Q: What does r2SCAN give for cubic Ti8ON7 in No. 225?
A: The E_hull is 2 meV per atom, the cohesion energy is 6.66 eV per atom, the total DOS at the Fermi energy is 0.39 per eV per atom, the γ_band is 14.7 mJ/(mol K²) and the mass density is 5.41 g/cc.

Q: What does r2SCAN give for DyZnTl in P63/mmc (remark: 4f levels left out)?
A: The E_hull is 57 meV per atom, the total DOS at the Fermi energy is 0.46 per eV per atom, the γ_band is 3.27 mJ/(mol K²), the mass density is 10.56 g/cc and the DFT+SOC formation energy is -0.428 eV per atom.

Q: What does r2SCAN give for cubic RhSn2 in No. 225?
A: The lowest optical phonon frequency at Γ (imaginary shown as negative) is 140.9 1/cm, the mean coefficient of linear thermal expansion at T = 300 K is 11.29 ppm/K, the macroscopic Grüneisen parameter at 300 K is 2.034, the heat capacity C_p at 300 K is 74.64 J/(mol K) and the S_298.15 is 118.11 J/(mol K).

Task: estimate the r²SCAN, harmonic, at constant volume result for hexagonal Mg2Pt3O8 in No. 186.
Answer: isochoric heat capacity at 298 K from r2SCAN harmonic lattice dynamics 233 J/(mol K)